Formula & Symmetry & Theory & Result \\
\hline
La4Bi2Te & I-42d & r2SCAN+rVV10 & unit cell volume 927.9 Å³; number of formula units Z 4; volume per atom 33.14 Å³ \\
B1 HfN & - & r²SCAN & unit cell volume 92.67 Å³; number of formula units Z 4 \\
CaAlB3O7 & Cmme, #67 & r2SCANh & unit cell volume 404.6 Å³; number of atoms in the cell 48 \\
BaAuGaSn2 & I4mm, #107 & MS-B86bl & unit cell volume (10 atoms) 262.4 Å³ \\